Computed values

## C28H38Br2Cu2N2P2PtS2 in #2
r2SCAN+rVV10 results
E_above_hull: 207 meV atom⁻¹
crystal binding energy relative to isolated atoms: 4.54 eV atom⁻¹
calculated density: 2.02 g/cm^3
ΔEf with SOC: -0.058 eV atom⁻¹

## AcPaHfS6 in P-31c
r2SCAN+rVV10 results
E_above_hull: 59 meV atom⁻¹
crystal binding energy relative to isolated atoms: 5.95 eV atom⁻¹
calculated density: 5.63 g/cm^3
ΔEf with SOC: -1.971 eV atom⁻¹

## C32H36N8O2Tl2 in #2
r2SCAN+rVV10 results
E_above_hull: 246 meV atom⁻¹
crystal binding energy relative to isolated atoms: 4.76 eV atom⁻¹
calculated density: 2.12 g/cm^3
ΔEf with SOC: -0.013 eV atom⁻¹

## Ac6TeO12 in R-3
r2SCAN results
E_above_hull: 0.0 meV atom⁻¹
crystal binding energy relative to isolated atoms: 6.23 eV atom⁻¹
calculated density: 8.26 g/cm^3
ΔEf with SOC: -3.193 eV atom⁻¹

## Bi1 Cs1 Cu1 F6 in #1
r2SCAN results
E_above_hull: 64 meV atom⁻¹
crystal binding energy relative to isolated atoms: 3.76 eV atom⁻¹
calculated density: 4.91 g/cm^3
ΔEf with SOC: -2.351 eV atom⁻¹

## Er1 N3 Tb2 in #164
r2SCAN results
remark: 4f levels left out
E_above_hull: 5 meV atom⁻¹
calculated density: 9.98 g/cm^3

## Pu1 Rb1 S4 Si1 in #2
r2SCAN+rVV10 results
E_above_hull: 0.0 meV atom⁻¹
crystal binding energy relative to isolated atoms: 4.65 eV atom⁻¹
calculated density: 4.48 g/cm^3
ΔEf with SOC: -1.541 eV atom⁻¹

## Mn1 Nb1 S8 Tl6 in #215
r2SCAN+rVV10 results
E_above_hull: 46 meV atom⁻¹
crystal binding energy relative to isolated atoms: 3.67 eV atom⁻¹
calculated density: 6.28 g/cm^3
ΔEf with SOC: -0.555 eV atom⁻¹

## Cu1 O6 Te1 Ti1 in #15
r2SCAN results
E_above_hull: 67 meV atom⁻¹
crystal binding energy relative to isolated atoms: 4.76 eV atom⁻¹
calculated density: 5.46 g/cm^3
ΔEf with SOC: -1.650 eV atom⁻¹

## Ag2In2GeO6 in C2/m
r2SCAN results
E_above_hull: 70 meV atom⁻¹
crystal binding energy relative to isolated atoms: 4.19 eV atom⁻¹
calculated density: 6.37 g/cm^3

## C18H14N4 in #2
r2SCAN+rVV10 results
E_above_hull: 253 meV atom⁻¹
crystal binding energy relative to isolated atoms: 5.22 eV atom⁻¹
calculated density: 1.39 g/cm^3

## RbNdBeF6 in P21/m
r2SCAN results
remark: 4f levels left out
E_above_hull: 0.0 meV atom⁻¹
calculated density: 4.43 g/cm^3

## Ba2 Ge1 Se5 in #14
r2SCAN+rVV10 results
E_above_hull: 0.0 meV atom⁻¹
crystal binding energy relative to isolated atoms: 4.17 eV atom⁻¹
calculated density: 5.24 g/cm^3

## Cl8 Cu2 K1 V1 in #2
r2SCAN+rVV10 results
E_above_hull: 59 meV atom⁻¹
crystal binding energy relative to isolated atoms: 3.35 eV atom⁻¹
calculated density: 2.89 g/cm^3

## Ba2Sr2La2Cu6O13 in Fmm2
r2SCAN results
E_above_hull: 25 meV atom⁻¹
crystal binding energy relative to isolated atoms: 5.10 eV atom⁻¹
calculated density: 6.16 g/cm^3

## CsRbNpO4 in I4mm
r2SCAN results
E_above_hull: 5 meV atom⁻¹
crystal binding energy relative to isolated atoms: 5.15 eV atom⁻¹
calculated density: 6.26 g/cm^3
ΔEf with SOC: -2.731 eV atom⁻¹

## Cs3 O8 Rb1 in #121
r2SCAN+rVV10 results
E_above_hull: 58 meV atom⁻¹
crystal binding energy relative to isolated atoms: 3.12 eV atom⁻¹
calculated density: 3.66 g/cm^3

## Ca1 Fe1 La1 O6 V1 in #1
r2SCAN+U results
E_above_hull: 26 meV atom⁻¹
calculated density: 5.50 g/cm^3

## Bi2 In4 S9 in #11
r2SCAN+rVV10 results
E_above_hull: 4 meV atom⁻¹
crystal binding energy relative to isolated atoms: 3.56 eV atom⁻¹
calculated density: 5.50 g/cm^3
ΔEf with SOC: -0.628 eV atom⁻¹

## Sr6Bi2PI3 in C2/m
r2SCAN+rVV10 results
E_above_hull: 18 meV atom⁻¹
crystal binding energy relative to isolated atoms: 3.59 eV atom⁻¹
calculated density: 4.90 g/cm^3
ΔEf with SOC: -1.516 eV atom⁻¹

## Cd1 Li1 Rb1 S2 in #119
r2SCAN+rVV10 results
E_above_hull: 0.0 meV atom⁻¹
crystal binding energy relative to isolated atoms: 3.23 eV atom⁻¹
calculated density: 3.76 g/cm^3

## Cd1 Cu2 Ge1 S2 Te2 in #5
r2SCAN results
E_above_hull: 41 meV atom⁻¹
crystal binding energy relative to isolated atoms: 3.24 eV atom⁻¹
calculated density: 5.48 g/cm^3
ΔEf with SOC: -0.341 eV atom⁻¹

## Ag1 Al11 O17 in #63
r2SCAN results
E_above_hull: 44 meV atom⁻¹
crystal binding energy relative to isolated atoms: 6.24 eV atom⁻¹
calculated density: 3.67 g/cm^3

## AmGeF7 in P21
r2SCAN results
E_above_hull: 0.0 meV atom⁻¹
crystal binding energy relative to isolated atoms: 4.64 eV atom⁻¹
calculated density: 5.75 g/cm^3
ΔEf with SOC: -3.277 eV atom⁻¹

## Cl8 Cu1 Mn2 Tl3 in #164
r2SCAN+U+rVV10 results
E_above_hull: 106 meV atom⁻¹
calculated density: 4.73 g/cm^3
ΔEf with SOC: -1.161 eV atom⁻¹

## C16H21NOTi in #2
r2SCAN+rVV10 results
E_above_hull: 235 meV atom⁻¹
crystal binding energy relative to isolated atoms: 4.74 eV atom⁻¹
calculated density: 1.39 g/cm^3

## orthorhombic TlI
r2SCAN+rVV10 results
E_above_hull: 0.0 meV atom⁻¹
crystal binding energy relative to isolated atoms: 2.63 eV atom⁻¹
calculated density: 7.20 g/cm^3
ΔEf with SOC: -0.641 eV atom⁻¹
measured: cohesive energy = 2.1 eV per atom, density = 7.056 g/cm³, formation enthalpy = -123.8 kJ/mol, or -0.6416 eV/atom (298 K)

## Nb2 Te9 in #2
r2SCAN+rVV10 results
E_above_hull: 19 meV atom⁻¹
crystal binding energy relative to isolated atoms: 3.61 eV atom⁻¹
calculated density: 6.13 g/cm^3
ΔEf with SOC: -0.325 eV atom⁻¹

## MFM-300(V(III)) (C16H8O10V2)
r2SCAN+rVV10 results
E_above_hull: 175 meV atom⁻¹
crystal binding energy relative to isolated atoms: 5.76 eV atom⁻¹
calculated density: 1.11 g/cm^3

## Eu6 O12 Se1 in #148
r2SCAN results
E_above_hull: 1 meV atom⁻¹
crystal binding energy relative to isolated atoms: 5.30 eV atom⁻¹
calculated density: 7.39 g/cm^3

## Cl6 Cs1 Cu1 La1 in #5
r2SCAN+rVV10 results
E_above_hull: 109 meV atom⁻¹
crystal binding energy relative to isolated atoms: 3.88 eV atom⁻¹
calculated density: 3.09 g/cm^3

## Ag3 Rb1 S2 in #12
r2SCAN results
E_above_hull: 9 meV atom⁻¹
crystal binding energy relative to isolated atoms: 3.04 eV atom⁻¹
calculated density: 5.64 g/cm^3